Computed values

Task: estimate the r2SCAN+rVV10 result for Ta2NbTe6 (space group C2/m, monoclinic).
Answer: interband ε2 (3 eV) 8.6 and interband ε2 (5 eV) 11

Q: What does r2SCAN with HSE06 band edges give for iron diselenide (space group Pa-3, cubic)?
A: The p type limit above valence band is 0.89 eV and the n type limit below conduction band is -0.34 eV.

Q: What does r²SCAN give for RbNa5Be8O11 (space group P-1)?
A: The elastic constant (C44) is 26.8 GPa, the elastic constant (C55) is 21.8 GPa, the elastic constant (C66) is 58.6 GPa, the elastic constant (C14) is 0.6 GPa, the elastic constant (C15) is -15.0 GPa and the elastic constant (C16) is 8.1 GPa.

Q: What does r²SCAN give for Cu5Ge2 (space group R-3m)?
A: The bulk modulus is 125 GPa.

Task: estimate the r2SCAN+rVV10 result for La3NTeSe (space group P21/m).
Answer: field gradient Vzz (Se) -3.12 ×10²¹ V/m² and field gradient's asymmetry (Se) 0.54

Q: What does r²SCAN give for Mg2ZnS2Se (space group I4mm, tetragonal)?
A: The volume is 18 Å³/atom.

Task: estimate the Boltzmann equation in r2SCAN result for SnVO4 (space group I41md, tetragonal) (temperature: 300).
Answer: mean width of the phonons, as a share of their frequency, at 300 K by the Boltzmann equation in r2SCAN 7.38 % and share of the lattice thermal conductivity that is tunnelling between modes at 300 K by the Boltzmann equation in r2SCAN 30.11 %

Q: What does r²SCAN give for AgTeO4 (space group Pca21, orthorhombic)?
A: The computed least direct gap is 0.50 eV and the computed band gap with spin-orbit coupling is 0.25 eV.

Task: estimate the r²SCAN result for CaMg11Ag (space group C2/m, monoclinic).
Answer: elastic constant (C44) 34.1 GPa, elastic constant (C55) 23.3 GPa, elastic constant (C66) 20.0 GPa, elastic constant (C15) 1.4 GPa, elastic constant (C25) -3.5 GPa and elastic constant (C35) -0.4 GPa

Q: What does PBE0 give for RbKCuP (space group P21/m)?
A: The computed band gap is 2.6 eV.

Task: estimate the r2SCAN+rVV10 shifted to the HSE06 gap result for HfP2Se6 (space group R3, rhombohedral).
Answer: computed onset above band gap 0.04 eV, onset of direct absorption at 10 per μm 2.82 eV, direct absorption at 589 nm 0.00 per μm and efficiency of an ideal solar cell 0.5 μm thick by direct absorption 13.0 %

Q: What does r2SCAN+rVV10 give for WB(001) [I41/amd]/MoSi2(001) [I4/mmm]?
A: The work of separation is 3.35 J/m², the shortest distance across is 2.31 Å and the contact potential is 0.06 eV.